Calculated properties

With r2SCAN, we obtain for NiRh5S8 in F-43m an energy above the convex hull of 37 meV per atom, an atomization energy per atom of 4.53 eV atom⁻¹, a DOS(E$_{F}$) of 0.66 per eV per atom, a band-structure Sommerfeld coefficient γ$_{band}$ of 21.8 mJ/(mol K²) and a calculated density of 5.96 g/cm^3.